crystal	space group	method	result
MgZr3	P4/mmm	DFT (r2SCAN)	shortest Mg–Mg bond length 3.16 Å; shortest Zr–Zr bond length 3.16 Å
magnesium carbonate (MgCO3)	P321	DFT (r2SCAN)	C–O nearest-neighbor distance 1.28 Å; Mg–O nearest-neighbor distance 2.10 Å
Ti2I3Cl	Pmn2_1	r2SCAN+U+rVV10	Ti–Cl nearest-neighbor distance 2.59 Å; Ti–I nearest-neighbor distance 2.91 Å
Rb3Ce3PuS8	R-3m	r2SCAN+rVV10	Pu–S nearest-neighbor distance 2.77 Å; Ce–S nearest-neighbor distance 2.83 Å; Rb–S nearest-neighbor distance 3.34 Å
Co2AlGe	P4/mmm	DFT (r2SCAN)	Co–Al nearest-neighbor distance 2.47 Å; Co–Ge nearest-neighbor distance 2.47 Å
Ba2GaSbO6	Fm-3m	DFT (r2SCAN)	Sb–O nearest-neighbor distance 2.00 Å; Ga–O nearest-neighbor distance 2.03 Å; Ba–O nearest-neighbor distance 2.85 Å
RbUS3	Pm-3m	r2SCAN+rVV10	U–S nearest-neighbor distance 2.59 Å; Rb–S nearest-neighbor distance 3.67 Å
potassium germanium tribromide (KGeBr3)	Pna2_1	r2SCAN+rVV10	Ge–Br nearest-neighbor distance 2.54 Å; K–Br nearest-neighbor distance 3.26 Å
ScNi3Ge2	P6_3/mmc	DFT (r2SCAN)	Ni–Ge nearest-neighbor distance 2.31 Å; shortest Ni–Ni bond length 2.52 Å; Sc–Ge nearest-neighbor distance 2.84 Å
AmReH9	P63/mmc	DFT (r2SCAN)	Re–H nearest-neighbor distance 1.66 Å; Am–H nearest-neighbor distance 2.54 Å
SrPd3P	P4/nmm	DFT (r2SCAN)	Pd–P nearest-neighbor distance 2.29 Å; Sr–Pd nearest-neighbor distance 3.06 Å
Ac2SnAt2	R-3m	r2SCAN+rVV10	Ac–Sn nearest-neighbor distance 3.33 Å; Ac–At nearest-neighbor distance 3.52 Å
MnCoSb	Fm-3m	DFT (r2SCAN)	Mn–Co nearest-neighbor distance 2.47 Å; Co–Sb nearest-neighbor distance 2.57 Å; Mn–Sb nearest-neighbor distance 2.82 Å
Rb2LaBiTe4	P2/m	r2SCAN+rVV10	Bi–Te nearest-neighbor distance 3.18 Å; La–Te nearest-neighbor distance 3.23 Å; Rb–Te nearest-neighbor distance 3.62 Å
Hg3RuO2F6	P-3m1	r2SCAN+rVV10	Ru–F nearest-neighbor distance 1.93 Å; Hg–O nearest-neighbor distance 2.06 Å
K2OsO2(OH)4	I4/mmm	DFT (r2SCAN)	O–H nearest-neighbor distance 0.96 Å; Os–O nearest-neighbor distance 1.77 Å; K–O nearest-neighbor distance 2.84 Å
Sc2Pd7Au3	Fmmm	DFT (r2SCAN)	Sc–Pd nearest-neighbor distance 2.79 Å; Pd–Au nearest-neighbor distance 2.81 Å; shortest Pd–Pd bond length 2.82 Å
rock salt chromium mononitride	-	DFT (r2SCAN)	Cr–N nearest-neighbor distance 2.07 Å
Ba2ScInO6	Fm-3m	DFT (r2SCAN)	Sc–O nearest-neighbor distance 2.07 Å; In–O nearest-neighbor distance 2.13 Å; Ba–O nearest-neighbor distance 2.97 Å
CsCrN2	Fd-3m	DFT (r2SCAN)	Cr–N nearest-neighbor distance 1.77 Å; Cs–N nearest-neighbor distance 3.40 Å
Ba11(CN2)2N6	P4_2/mnm	DFT (r2SCAN)	C–N nearest-neighbor distance 1.23 Å; Ba–N nearest-neighbor distance 2.62 Å
Rb6AgF8	P-1	DFT (r2SCAN)	Ag–F nearest-neighbor distance 2.13 Å; Rb–F nearest-neighbor distance 2.72 Å
K2MnF5·H2O	P2_1/m	r2SCAN+U	O–H nearest-neighbor distance 0.97 Å; H–F nearest-neighbor distance 1.76 Å; Mn–F nearest-neighbor distance 1.85 Å; K–F nearest-neighbor distance 2.68 Å
C9H10Cl2CuN2	P-1	r2SCAN+rVV10	H–C nearest-neighbor distance 1.08 Å; N–C nearest-neighbor distance 1.29 Å; N–Cu nearest-neighbor distance 1.97 Å; Cu–Cl nearest-neighbor distance 2.21 Å
Tl2CoBr4	P21/m	r2SCAN+U+rVV10	Co–Br nearest-neighbor distance 2.40 Å; Tl–Br nearest-neighbor distance 3.24 Å
Cs2KScBi2	Ibam	r2SCAN+rVV10	Sc–Bi nearest-neighbor distance 2.96 Å; K–Bi nearest-neighbor distance 3.52 Å; Cs–Bi nearest-neighbor distance 3.93 Å
RbLaCdCl6	P-31c	r2SCAN+rVV10	Cd–Cl nearest-neighbor distance 2.64 Å; La–Cl nearest-neighbor distance 2.80 Å; Rb–Cl nearest-neighbor distance 3.24 Å
Nd2Hf2O5S2	I4/mmm	DFT (r2SCAN)	Hf–O nearest-neighbor distance 1.94 Å; Nd–O nearest-neighbor distance 2.56 Å; Nd–S nearest-neighbor distance 2.94 Å
Ba2Rh4Ge5	Cmcm	DFT (r2SCAN)	Rh–Ge nearest-neighbor distance 2.38 Å; Ba–Ge nearest-neighbor distance 3.36 Å
Zr6Sn2O	P4/mnc	DFT (r2SCAN)	Zr–O nearest-neighbor distance 2.25 Å; Zr–Sn nearest-neighbor distance 3.05 Å
Ba2Au6SnSb	C2/m	DFT (r2SCAN)	Au–Sn nearest-neighbor distance 2.73 Å; Au–Sb nearest-neighbor distance 2.81 Å; Ba–Au nearest-neighbor distance 3.38 Å
ErPt2Si2	I4/mmm	DFT (r2SCAN)	shortest Si–Si bond length 2.30 Å; Pt–Si nearest-neighbor distance 2.45 Å; Er–Si nearest-neighbor distance 3.15 Å